Calculated properties

Compound; Space group; Case; Functional; Remark; Result
PHS2; Pna21; -; r2SCAN; -; ΔHf -0.17 eV per atom
Ti2CoZn2; I4/mmm; -; r2SCAN; -; "⟨V_Bader⟩(Ti) 11.1 Å3; ⟨V_Bader⟩(Co) 17.0 Å3; ⟨V_Bader⟩(Zn) 16.2 Å3"
WPt2; I4/mmm; -; MACE-MPA-0 (machine-learned potential); -; softest optical mode frequency at q = 0 (negative if unstable) 75.65 cm^-1
c-elemental silicon; -; Ga on a lattice site next to a Co interstitial (Ga_{Si}–Co_{i}); HSE06; -; total magnetic moment in charge state 0 2 μB
strontium hafnium oxide; P4/mbm; mobile electrons; HSE06 with spin–orbit coupling; -; "thermoelectric power (TEP) at 600 K with doping of 1e+18 per cubic centimetre -546 uV/K; thermoelectric power (TEP) at 600 K with doping of 1e+19 per cubic centimetre -351 uV/K; thermoelectric power (TEP) at 600 K with doping of 1e+20 per cubic centimetre -180 uV/K; thermoelectric power (TEP) at 600 K with doping of 1e+21 per cubic centimetre -62 uV/K"
Ti2NbC3; Pnma; -; r2SCAN; -; "absorptive part of the interband relative permittivity at 0.5 eV 24; absorptive part of the interband relative permittivity at 0.75 eV 10; absorptive part of the interband relative permittivity at 1 eV 8.5; absorptive part of the interband relative permittivity at 1.25 eV 8.0; absorptive part of the interband relative permittivity at 1.5 eV 8.1; absorptive part of the interband relative permittivity at 2 eV 10"
Mn3Al4Ge2; Fdd2; (010) slab; r2SCAN; -; surface energy σ 0.99 J/m^2
KLaS2; R-3m; -; r2SCAN+rVV10; -; "shear modulus 25.8 GPa; elastic modulus 64.3 GPa; Poisson's ratio (μ) 0.25; D_calc 3.51 g cm⁻³; K 41.5 GPa; AU 0.52"
Ru3O8; P21/c; double counting: following, bands: r2scan, kelvin: 600; r2SCAN+DMFT at 600 K, paramagnetic; -; "band gap of the paramagnetic state from DMFT 0.0 eV; mass renormalisation factor within DMFT 1.27; DMFT electronic specific heat coefficient per formula unit 19.8 mJ/(mol K²); largest long-time local moment (z component, paramagnetic DMFT) 0.33 μB; maximum root-mean-square z component of the instantaneous local moment in DMFT 1.70 μB"
wurtzite InSb; P63mc; neutral In vacancy, In-rich; r2SCAN+rVV10; -; defect formation energy 2.23 eV
K3BP2; P4/mbm; -; r2SCAN; -; net magnetization 0.00 Bohr magnetons per atom
beta-platinic oxide; Pnnm; temperature: 600, bands: hse06, carriers: electrons, doping: 21; strained cells' levels (r2SCAN, without spin-orbit coupling); -; CBM deformation potential E_def 6.8 eV
Bi4FeAl7O18; P2; -; r2SCAN+U shifted to the HSE06 gap; -; "photon energy hν at the 1 per micron onset of direct absorption 4.25 eV; calculated energy difference ΔE (absorption onset minus band gap) 0.25 eV; photon energy hν at the 10 per micron onset of direct absorption 5.27 eV; direct-transition absorption coefficient α(589 nm) 0.00 per μm; ideal solar cell efficiency for a 0.5 μm thick absorber with direct absorption only 0.0 %"
ordered Hf0.5Ti0.5N; P-3m1; -; OFR2; doubtful: it includes the strain energy of another functional's geometry; ΔHf -1.88 eV per atom
CdHgZn2Se4; I-4; -; PBEsol; -; average volume per atom 25.2 Å3/atom
Y4SbAs2; Cmcm; -; r2SCAN+rVV10; -; "barycentre of the filled part of the As 4s band referenced to the Fermi energy -11.24 eV; per-atom electron population of the occupied As(4p) states 3.9; barycentre of the filled part of the As 4p band referenced to the Fermi energy -3.21 eV"
barium divanadate; P-1; (100) slab, terminated by a half layer of O over O, from the bulk band edges; HSE06; -; surface ionisation energy 8.12 eV
Cs3Y2ScSe6; C2/m; -; r2SCAN+rVV10; -; average volume per atom 30.9 Å3/atom
BaSrGe; Pnma; -; r2SCAN; -; "average on-site force constant of Ba 39 N/m; average on-site force constant of Sr 59 N/m; average on-site force constant of Ge 52 N/m"
LaCo5Si3; Cmcm; -; r2SCAN; -; average volume per atom 14.1 Å3/atom
SrMgPd2Zn2; P-3m1; -; r2SCAN; -; "optical absorption per unit volume of a small spherical particle in water between 400 and 700 nm 32 μm²/μm³; optical absorption per unit volume of a small spherical particle in water between 700 and 1350 nm 3.5 μm²/μm³"
YBiO4; P2/c; Y vacancy defect (Vac_{Y}); r2SCAN with HSE06 band edges; -; "ε(-/3-) − Ev 1.98 eV; Ec − ε(-/3-) 0.18 eV"
ordered ZnS0.25Te0.75; P3m1; Au atom occupying a Zn lattice site (Au_{Zn}) (site 4 of 4), 1 out of 16; OFR2; doubtful: it includes the strain energy of another functional's geometry; substitution energy 1.40 eV
La8As3SeS4; R-3m; -; r2SCAN; -; "temperature coefficient of resistivity at 300 K 0.36 % per K; 77 K resistivity 4.6 μΩ·cm; resistivity of a 8 nm nanowire along the most favorable of the three axes at 300 K 51 μΩ·cm; electronic mean free path λ at T = 300 K weighted by contribution to the current 8.0 nm; τ_Drude (300 K) 13 fs; electronic thermal conductivity LσT at 300 K (Wiedemann–Franz) 27 W m⁻¹ K⁻¹"
ordered ZnSe0.25S0.75; R3m; antisite Se on the Zn sublattice (Se_{Zn}), 3a site at (0, 0, 0.5); r2SCAN with HSE06 band edges; further charges may be stable; "number of unpaired electrons in the +1 charge state 1; number of unpaired electrons in the 0 charge state 0.00; number of unpaired electrons in the -1 charge state 1; number of unpaired electrons in the -2 charge state 0.00"
Cs2MgPbTe4; I-42m; -; PBEsol+D3; without LO-TO splitting; maximum zone-center phonon frequency (no LO-TO splitting) 249 cm^-1
Sc4In2O; I4/mmm; -; r2SCAN; -; "real part of the dielectric function at 633 nm -1.7; imaginary part of the dielectric function at 633 nm 15"
barium hexatitanate; P-1; Tl atom occupying a Ti lattice site (Tl_{Ti}); r2SCAN, against HSE06's band edges; -; "donor depth below Ec 3.08 eV; acceptor ionisation energy (EA − EV) 1.23 eV; distance of the deepest charge transition level from the closer band edge 1.23 eV"
CrTiTaO6; P-31c; -; r2SCAN+U; -; average volume per atom 10.6 Å3/atom
Zr2TiCo6Ge3; Immm; -; r2SCAN; -; "D_calc 8.372 g cm⁻³; average nearest-neighbor distance ⟨dNN⟩ 2.532 Å; cell parameter a 4.207 Å; lattice parameter b 5.973 Å; length of lattice vector c 12.66 Å; mean bond length at the Ti site for 8-fold coordination 2.519 Å"
ScZr4N4; I4/m; (310) surface; the study of adsorption in HSE06+D4 (starting from r2SCAN's structures); -; ΔE_ads of H (HSE06-D4) -0.77 eV
alpha-ThSi2-type lanthanum digermanide; -; -; r2SCAN; -; "bare intraband plasma frequency ħω_p 4.24 eV; minimum principal-axis bare plasma energy ħω_p,min 3.97 eV; energy of the lowest-lying plasmon 13.32 eV; −ε1/ε2 at 633 nm 0.19; solar absorptance of an opaque sample 40 %; visible transmittance T_vis at a film thickness of 10 nm 26 %"